We ran r2SCAN meta-GGA on Ti6CoBi2 (space group P-62m) and found that its largest sphere-integrated spin magnetic moment is 0.76 μB.
We ran r²SCAN+rVV10 on AgCrTe4 (space group P2/m) and found that its largest sphere-integrated spin magnetic moment is 3.10 μB.
When Fe4Rh4Ir5 (space group I4/m) is calculated with r2SCAN meta-GGA, the largest sphere-integrated spin magnetic moment is 3.20 μB and the stabilization energy of the best altermagnetic state over the best competing magnetic state is -17 meV per magnetic atom.
We ran r2SCAN meta-GGA on Y3CoAl (space group C2/m) and found that its largest sphere-integrated spin magnetic moment is 1.14 μB.
We ran r²SCAN+U on CsBa2Mn2F11 (space group I4/mmm) and found that its largest sphere-integrated spin magnetic moment is 3.29 μB.
We ran r2SCAN meta-GGA on MgIr2O6 (space group P321) and found that its largest sphere-integrated spin magnetic moment is 0.53 μB.
When CeFe2Al8 (space group Pbam) is calculated with r2SCAN meta-GGA, the largest sphere-integrated spin magnetic moment is 1.67 μB and the stabilization energy of the best altermagnetic state over the best competing magnetic state is -15 meV per magnetic atom.
We ran r2SCAN meta-GGA on CrFeIr2 (space group P4/mmm) and found that its largest sphere-integrated spin magnetic moment is 3.11 μB.